PET-OMAD-S (machine-learned potential) run on Mo3VB4 (No. 36), Cmc21-ordered, unlike-pair fraction 40% finished: energy relative to the ordered Pm structure = 0.860 meV atom⁻¹